Simulation summary

Q: What does LDA give for tetragonal MgNi2Ga in #131?
A: The density of states within about 0.4 eV of the Fermi level is 0.537 states/eV per atom.

Task: estimate the SOGGA result for AlSe in Fm-3m.
Answer: density of states within about 0.4 eV of the Fermi level 0.416 states/eV per atom and highest zone-centre vibration of the computed cell 188.6 cm⁻¹

Task: estimate the LDA result for TaNb6WC4 in P3m1 (at 4 GPa).
Answer: density of states within about 0.4 eV of the Fermi level 0.452 states/eV per atom

Q: What does r2SCAN give for orthorhombic Ti2ZrPd4Ge2Si2 in #71?
A: The density of states within about 0.4 eV of the Fermi level is 0.506 states/eV per atom.

Task: estimate the HSE06 result for a neutral C interstitial in Sc2CoAl8 in P4/mmm (33-atom cell).
Answer: density of states within about 0.4 eV of the Fermi level 0.241 states/eV per atom

Q: What does r2SCAN give for a substitutional Cd impurity at the In site in orthorhombic LaNi2In in #51 (1 in 8)?
A: The density of states within about 0.4 eV of the Fermi level is 0.654 states/eV per atom.

Q: What does r²SCAN-L give for In substituting for Mg (site 2 of 3) in BaMg6Ag2 in P4/mmm (2.08% In)?
A: The density of states within about 0.4 eV of the Fermi level is 0.493 states/eV per atom.

Q: What does OFR2 give for hexagonal Ti2ZnN in #194?
A: The density of states within about 0.4 eV of the Fermi level is 0.523 states/eV per atom.

Q: What does r2SCAN give for orthorhombic ZrAuSn in #62?
A: The density of states within about 0.4 eV of the Fermi level is 0.423 states/eV per atom.

Task: estimate the PBEsol result for tetragonal Y3Ru2Au in #123.
Answer: density of states within about 0.4 eV of the Fermi level 0.505 states/eV per atom

Task: estimate the r2SCAN result for hexagonal Ba2Ga3Si in #187.
Answer: density of states within about 0.4 eV of the Fermi level 0.508 states/eV per atom

Q: What does PBEsol give for a substitutional K impurity at the Ba site (14-fold site) in hexagonal Ba4SrInAl5 in #187 (1 in 12)?
A: The density of states within about 0.4 eV of the Fermi level is 0.657 states/eV per atom.

Q: What does r²SCAN+rVV10 give for trigonal Hf3Zr6Ti3Fe2Se4 in #157 (at 6 GPa)?
A: The density of states within about 0.4 eV of the Fermi level is 0.688 states/eV per atom.

Q: What does LDA give for Sc6Sb2PS3 in C2/m?
A: The density of states within about 0.4 eV of the Fermi level is 0.406 states/eV per atom.

Q: What does r²SCAN+D3(BJ) give for orthorhombic Nb16CuPt in #65 (+2.4% biaxial strain in the (010) plane)?
A: The density of states within about 0.4 eV of the Fermi level is 0.931 states/eV per atom, the energy relative to the unstrained cell is 12.46 meV/atom and the mean in-plane stress, positive in tension is 4.535 GPa.

Task: estimate the PBEsol result for tetragonal NbVNi12In2 in #139.
Answer: density of states within about 0.4 eV of the Fermi level 0.573 states/eV per atom